[MS-B86bl] Ta5Sb in Cmmm, #65: cell volume = 218.2 Å³, number of atoms in the cell = 12
[r²SCAN+D3(BJ)] MoReS4 in Pm, #6: conventional cell volume (6 atoms) = 106.3 Å³, volume per atom = 17.72 Å³
[HSEsol] AgCuIn in I4mm, #107: unit cell volume = 98.85 Å³, number of atoms in the cell = 6, volume per atom = 16.47 Å³
[MACE-MPA-0 (machine-learned potential)] CoAg in P-3m1, #164: unit-cell volume = 58.97 Å³, number of atoms in the cell = 4
[r²SCAN] AlGaNAs in Pmc21: unit-cell volume (Z = 2) = 127.4 Å³
[r²SCAN+SOC] MgLaSn in I4/mmm, #139: cell volume V = 347.6 Å³, number of formula units Z = 4, volume per atom = 28.97 Å³
[r²SCAN] In2AlHTe3S in Cm, #8: unit-cell volume (16 atoms) = 523.5 Å³
[PBEsol] Sc3Ni2Zn in P4/mmm: unit cell volume = 96.53 Å³, number of atoms in the cell = 6
[r²SCAN+rVV10] NaCu2S2 in Pnnm, #58: unit-cell volume = 178.1 Å³, number of formula units Z = 2
[r²SCAN] Ag2MgHfO4 in P2/m, #10: unit-cell volume = 108.4 Å³, number of formula units Z = 1
[r²SCAN] VSbO4 in I4_1md, #109: volume of the conventional unit cell (24 atoms) = 264.0 Å³, volume per atom = 11.00 Å³
[HSE06] Ni2SnPbO6 in R3, #146: unit cell volume (hexagonal axes, Z = 3) = 344.2 Å³, volume per atom = 11.47 Å³
[r²SCAN] SnGeSi2 in I-42d, #122: unit cell volume = 385.6 Å³, number of formula units Z = 4
[r²SCAN] CrFeAs2 in Pnnm, #58: volume of the unit cell = 128.5 Å³, number of formula units Z = 2, volume per atom = 16.06 Å³
[r²SCAN] kyawthuite (BiSbO4) in C2/c, #15: cell volume V (Z = 4) = 315.4 Å³, volume per atom = 13.14 Å³
[PET-OMAD-S (machine-learned potential)] ZrPd2Au in Fmmm, #69: unit cell volume (Z = 4) = 261.3 Å³
[HSE06] Gd3HfO in P-4m2 (remark: doubtful: the cells may be in different spin or electronic states, so their differences needn't come from the stated change): volume of the unit cell = 118.8 Å³, number of atoms in the cell = 5
[PBEsol+D3] ordered Mg0.8Hg0.2Se0.2Te0.8 in I-4, #82: cell volume (20 atoms) = 630.5 Å³
[HSE06+D3] Hf3PtS2Se6 in P2/m, #10: cell volume (Z = 1) = 287.0 Å³
[PET-OMat-S (machine-learned potential)] HfZrN2 in P6_3/mmc, #194: cell volume = 95.72 Å³, number of formula units Z = 2
[PBE] CuAlCl4 in P-42c, #112: unit cell volume (Z = 2) = 310.7 Å³
[r²SCAN] BiPt2ScO8 in C2/m, #12: unit cell volume = 288.2 Å³, number of atoms in the cell = 24, volume per atom = 12.01 Å³
[PBE] Fe5NiO8 in R-3m (remark: not the ground state): cell volume V (hexagonal axes) = 451.2 Å³, number of atoms in the cell = 42
[MACE-MPA-0 (machine-learned potential)] CoCuAl in Imma, #74: cell volume = 151.0 Å³, number of atoms in the cell = 12, volume per atom = 12.58 Å³